V20PtSi4C7 (space group Cmm2) by r2SCAN → cell volume V 713.6 Å³, number of formula units Z 2
RhPt$_3$Zn$_4$ (space group Im-3m) by PBE → cell volume V (Z = 2) 229.0 Å³